First-principles data

r2SCAN with HSE06 band edges run on CuAu-type CuInS2, F_S center, in the growth limit that most favours this defect (remark: further charges may be stable) finished: formation energy ΔEf with the Fermi level at the center of the bandgap = 0.87 eV
r2SCAN with HSE06 band edges run on Na2Cu2ZrS4 [C2/m], Na vacancy, in the growth that favours it most (remark: further charges may be stable) finished: formation energy ΔEf with the Fermi level at the center of the bandgap = 0.30 eV
r2SCAN+rVV10 with HSE06 band edges run on C9H6CrO3 [P2_1/m, #11], V_O center, 4f (0.43, 0.06, 0.28), μi fixed by equilibrium with the decomposition products finished: formation energy ΔEf with the Fermi level at the center of the bandgap = 3.12 eV
r2SCAN+rVV10 with HSE06 band edges run on SrMg2Bi2 [P-3m1, #164], Li_Sr center, in the growth limit that most favours this defect finished: formation energy ΔEf with the Fermi level at the center of the bandgap = 0.20 eV